DFT results

Within r²SCAN+rVV10, Y6SiTe3S2 (C2/m) is found to have a ⟨V_Bader⟩(Y) of 16.4 Å^3, a ⟨V_Bader⟩(Si) of 34.0 Å^3, a ⟨V_Bader⟩(Te) of 39.1 Å^3 and a ⟨V_Bader⟩(S) of 28.5 Å^3.
Within r²SCAN+U, Mg3Nb2O8 (C2/c) is found to have a density ρ of 4.47 g/cm^3 and a ΔE vs. competing phases of 6 meV/atom.
KVOBr4 (#5) was studied in r²SCAN+rVV10, where its electron effective mass at 10° from the c axis equals 1.4 mₑ, its electron eff. mass (10° off the (100) normal) equals 8.1 mₑ and its electron effective mass along the b axis equals 15 mₑ.
Within r2SCAN, the (100) ordered MgIn0.25Ga1.75Te4 surface (#1) (remark: may be polar) is found to have a surface energy σ of 0.39 J m-2.
Within r²SCAN+U, CoPaF6 (#148) is found to have a ⟨V_Bader⟩(Co) of 9.1 Å^3, a ⟨V_Bader⟩(Pa) of 18.3 Å^3 and a ⟨V_Bader⟩(F) of 16.5 Å^3.
Within r²SCAN+rVV10, Pt2SnO6 (C2/m) (at 300 K) is found to have a lattice thermal conductivity (kL) of 60 W/(m·K), an isotopically pure lattice thermal conductivity of 63 W/(m·K), a lattice thermal conductivity of a polycrystal with 100 nm grains of 28 W/(m·K), a lattice component of thermal diffusivity of 25 mm²/s, an isochoric volumetric heat capacity of 2.46 MJ/(m³ K) and a heat-capacity-weighted anharmonic linewidth-to-frequency ratio in percent of 0.47.
Within r2SCAN, Sr9Cu2Zn4O14 (C2/m) is found to have a high-frequency relative permittivity of 3.92, an ionic dielectric constant ε_ion of 8.60, an optical index n of 1.98, a linear birefringence of 0.056, a sub-bandgap reflectance of 0.108 and an electronic polarizability αe of 52.5 Å³ per formula unit.
InGa5NPBi4 (#25) was studied in MACE-MPA-0 (machine-learned potential) (remark: without LO-TO splitting), where its highest phonon wavenumber at q = 0 (without LO–TO splitting) equals 440 cm-1.
the In0.125Al0.875As0.0625P0.125Sb0.8125–In0.0625Ga0.9375P0.0625Sb0.9375 heterointerface, coherently strained to (001)-oriented GaSb was studied in HSE06 + spin-orbit coupling, where its barrier height for electrons going from the first layer to the second layer equals -0.419 eV, its barrier height for holes going from the first layer to the second layer equals -0.457 eV, its calculated Eg(first layer) equals 1.355 eV and its calculated Eg(second layer) equals 0.479 eV.
GeSb (germanium antimonide) (#12) was studied in r²SCAN+rVV10, where its mean Bader charge on germanium atoms equals -0.07 e and its mean Bader charge on antimony atoms equals 0.07 e.
Cs2Ba2(CO3)3 (#199) was studied in r2SCAN, where its Fröhlich α (holes) equals 13.8 and its mean energy of the longitudinal polar phonons equals 35 meV.
Within HSE06, a hydrogen interstitial defect in β-tin selenide (remark: By its imaginary polar vibration the perfect crystal would distort at 0 K, and these numbers are for the undistorted form) is found to have an E(+/0) - E_VBM of 0.48 eV and an E_CBM - E(+/0) of 0.00 eV.
HoCrO4F (#12) was studied in HSE06 (remark: 4f levels left out), where its calculated direct band gap equals 3.94 eV.
Within r²SCAN+rVV10, ScInTe3 (Cmc21) is found to have a calculated band gap of 0.74 eV.
Within r2SCAN, Cr2Pd6Pt (#69) is found to have a mean Bader charge on chromium atoms of 1.00 e, a mean Bader charge on palladium atoms of -0.24 e and a mean Bader charge on platinum atoms of -0.55 e.
Within r²SCAN+rVV10, BaAu2SiS4 (#23) is found to have an E(VB) − E(VB−1) of 1.10 eV.